With PBEsol against the same mixture relaxed again, we obtain for columbite-type magnesium niobate (compare: mixture) a ΔE vs. competing-phase mixture (PBEsol) of -51 meV atom⁻¹. With PBEsol against the same mixture relaxed again, we obtain for cubic antiperovskite Ca3AuN (compare: mixture) a ΔE vs. competing-phase mixture (PBEsol) of 32 meV atom⁻¹.